First-principles data

According to r2SCAN+rVV10, ordered In$_{0.6}$Al$_{0.4}$P$_{0.8}$Sb$_{0.2}$ [#160] has a conventional cell volume (hexagonal axes, 30 atoms) of 753.7 Å³.